Calculated properties

Formula & Symmetry & Case & Functional & Remark & Result \\
\hline
ScFe6Ge6 & P6/mmm & - & r²SCAN & - & d ln M/d ln V 0.88; bulk modulus 133 GPa \\
orthorhombic SrY$_{2}$O$_{4}$ & Cmcm & Sr-on-Y antisite, optimal growth conditions for forming the defect & r²SCAN with HSE06 band edges & further charges may be stable & defect formation energy at the valence band maximum (q = +1) 1.88 eV; defect formation energy at the valence band maximum (q = 0) 1.47 eV; defect formation energy at the valence band maximum (q = -1) 2.55 eV \\